C1 N3 Ta2 V2 [P3m1, #156] by DFT (PBEsol) -> volume of the conventional unit cell (Z = 1) 94.69 Å³
Ba1 Mg1 S4 Si1 [I222, #23] by r²SCAN+rVV10 -> unit cell volume 357.1 Å³, number of atoms in the cell 14
GeBiSbSe4 [I-4m2] by PET-OMat-S (machine-learned potential) -> cell volume V (14 atoms) 384.1 Å³
ScTaBO [P-6m2] by MACE-MPA-0 (machine-learned potential) -> unit cell volume (8 atoms) 94.57 Å³